Computed values

compound  space group  case  functional  calculated band gap Eg [eV]
In3Al2P2Sb3  R3m  on the lattice of Ga3Al2P2Sb3  PBEsol  0.00
double perovskite Sr2NiUO6  -  -  r2SCAN+U  1.98
Li3MoO3F3  R3, no. 146  -  DD-PBE0  7.55
Al2Mo3O12  Pbcn  -  HSE06  5.29